## LaAu10Zn2 (Fmmm)
r2SCAN meta-GGA results
ε″ (interband, 0.5 eV): 96
ε″ (interband, 0.75 eV): 80
ε″ (interband, 1 eV): 58
ε″ (interband, 1.25 eV): 46
ε″ (interband, 1.5 eV): 30
ε″ (interband, 2 eV): 15

## Cs₃In₂I₇ (I4/mmm, tetragonal)
r²SCAN+rVV10 results
electron occupation of the 5p subshell per cesium atom: 6.0
centroid of the occupied Cs 5p PDOS (EF = 0): -9.09 eV
electron occupation of the 5s subshell per indium atom: 1.4
centroid of the occupied In 5s PDOS (EF = 0): -4.85 eV
electron occupation of the 5p subshell per indium atom: 1.5
electron occupation of the 5p subshell per iodine atom: 5.4

## PdAu2Sb6 (P-31m)
r²SCAN+rVV10 results
shear modulus of elasticity: 32.8 GPa
Young modulus: 86.9 GPa
Poisson coefficient: 0.33
density ρ: 8.94 g/cm3
K: 82.4 GPa
AU: 0.47

## Na₅LiCl₃Br₃ (P1, triclinic)
BEEF-vdW results
conduction-band effective mass: 0.46 m_0